Calculated properties

r²SCAN predicts that CaMg2Al2N4 (space group Cm) has an electron effective mass at 22° from [101] of 0.30 m₀, an effective electron mass in the b direction of 0.35 m₀ and an electron effective mass at 4° from [10−1] of 0.37 m₀.

r²SCAN gives hexagonal delafossite ScCuO₂ a me* in the ab plane of 1.2 m₀ and a c-axis electron effective mass of 1.1 m₀.

r2SCAN+rVV10 predicts that tetragonal SnTl₄Te₃ (space group #140) has a me* in the ab plane of 0.22 m₀ and a c-axis electron effective mass of 0.040 m₀.

r²SCAN gives tetragonal Ag₃SbO₄ (space group #91) a me* in the ab plane of 0.44 m₀ and a c-axis electron effective mass of 0.33 m₀.